According to r²SCAN, tetragonal BaB2C2 (P4/mbm) has an abs(C_Q) for B of 2.64 MHz, a highest nuclear quadrupole resonance frequency of boron of 1.32 MHz, a carbon electric field gradient (V_zz) of 2.87 ×10²¹ V/m² and an asymmetry parameter η of the C EFG tensor of 0.02.